formula; symmetry; method; V/N [Å³ per atom]
Ta2CTe2; R-3m; r²SCAN+rVV10; 20.1